Computed values

Q: What does r2SCAN+rVV10 give for I41/amd Mg2NF(001) on C2/m BiS2(10-1)?
A: The work of separation is 0.77 J/m², the shortest distance across is 2.33 Å and the interface dipole is -0.71 eV.

Task: estimate the r2SCAN+rVV10 result for BiFeO3(11-20) with a LaRh2(110) overlayer (remark: this method failed a lab check: work of separation).
Answer: work of separation 2.96 J/m²

Task: estimate the r2SCAN+rVV10 result for CuInS2(101) with a SrP(10-10) overlayer.
Answer: work of separation 1.32 J/m², shortest distance across 2.63 Å and interface dipole -2.32 eV

Task: estimate the r2SCAN+rVV10 result for ScSe(100) with a NbSi2(10-11) overlayer.
Answer: work of separation 1.56 J/m², shortest distance across 2.61 Å and contact potential 1.46 eV

Q: What does r2SCAN+rVV10 give for P-3m1 HfTe2(0001) on Cmcm TlI(010) (remark: this method failed a lab check: work of separation)?
A: The work of separation is 0.30 J/m².

Task: estimate the r2SCAN+rVV10 result for P4/mmm TiAlN2(001) [rock salt (100)] on C2/c Y2SiO5(10-1) (remark: this method failed a lab check: work of separation).
Answer: work of separation 1.52 J/m²

Q: What does r2SCAN+rVV10 give for 2L-TaS2 (remark: this method failed a lab check: work of separation)?
A: The work of separation is 0.349 J/m².

Task: estimate the r2SCAN+rVV10 result for TiN(001) on ZnO(11−20) (wurtzite structure) (remark: this method failed a lab check: a work of adhesion's change between two substrates).
Answer: work of separation 1.31 J/m², work of adhesion (at most twice the metal's surface energy) 1.31 J/m² and contact angle 106 degrees

Q: What does r2SCAN+rVV10 give for SrAs(10-10) with a TiRu(110) overlayer (remark: this method failed a lab check: work of separation)?
A: The work of separation is 2.21 J/m².

Task: estimate the r2SCAN+rVV10 result for YScO3(100) with a MgAs4(100) overlayer.
Answer: work of separation 0.81 J/m², shortest distance across 2.05 Å and interface dipole 0.42 eV

Task: estimate the r2SCAN+rVV10 result for MgGeP2(100) with an InGaN2(100) [wurtzite (11-20)] overlayer.
Answer: work of separation 1.85 J/m², shortest distance across 1.72 Å and interface dipole -1.14 eV

Task: estimate the r2SCAN+rVV10 result for K(110) deposited on CeO2(111) (remark: this method failed a lab check: a work of adhesion's change between two substrates).
Answer: work of separation 1.03 J/m², work of adhesion (at most twice the metal's surface energy) 0.265 J/m² and contact angle 0 degrees

Task: estimate the r2SCAN+rVV10 result for PdCoO2(0001) with an YIr2(111) overlayer.
Answer: work of separation 4.62 J/m², shortest distance across 1.96 Å and contact potential -4.22 eV

Q: What does r2SCAN+rVV10 give for AlSb(110) with a MoO3(100) overlayer?
A: The work of separation is 1.02 J/m², the shortest distance across is 1.72 Å and the interface dipole is 2.37 eV.

Task: estimate the r2SCAN+rVV10 result for P63/mmc Co(10-11) on Fm-3m HfC(100).
Answer: work of separation 2.94 J/m², shortest distance across 2.07 Å and contact potential 0.807 eV

Q: What does r2SCAN+rVV10 give for ScTaO4(010) with a MgTa2O6(101) overlayer?
A: The work of separation is 1.48 J/m², the shortest distance across is 1.97 Å and the interface dipole is -0.103 eV.

Q: What does r2SCAN+rVV10 give for CdP2(100) with an As2Te3(001) overlayer?
A: The work of separation is 0.451 J/m², the shortest distance across is 2.35 Å and the interface dipole is -0.00804 eV.

Q: What does r2SCAN+rVV10 give for Al(111) on In2O3(110) (bixbyite structure) (remark: this method failed its lab check)?
A: The work of separation is 1.78 J/m² and the work of adhesion (at most twice the metal's surface energy) is 1.78 J/m².

Task: estimate the r2SCAN+rVV10 result for P-4m2 InGaSb2(001) [zincblende (100)] on P4mm BaTiO3(100).
Answer: work of separation 0.710 J/m², shortest distance across 2.24 Å and interface dipole 0.278 eV

Task: estimate the r2SCAN+rVV10 result for BaTe3(100) with a Ca4As2O(101) overlayer.
Answer: work of separation 1.08 J/m², shortest distance across 2.64 Å and interface dipole -1.91 eV

Task: estimate the r2SCAN+rVV10 result for Rh(111) deposited on Li2O(111) (remark: this method failed a lab check: a work of adhesion's change between two substrates).
Answer: work of separation 0.770 J/m², work of adhesion (at most twice the metal's surface energy) 0.768 J/m² and contact angle 135 degrees

Q: What does r2SCAN+rVV10 give for P63/mmc Ta2GaC(0001) on P-4m2 Ga2AsP(112) [zincblende (110)] (remark: this method failed a lab check: work of separation)?
A: The work of separation is 3.17 J/m².

Task: estimate the r2SCAN+rVV10 result for Ag(111) deposited on WSi2(101).
Answer: work of separation 2.31 J/m², work of adhesion (at most twice the metal's surface energy) 2.31 J/m², contact angle 30 degrees and spacing 2.08 Å

Task: estimate the r2SCAN+rVV10 result for Fm-3m YSe(100) on P3121 Te(10-10) (remark: this method failed a lab check: work of separation).
Answer: work of separation 1.41 J/m²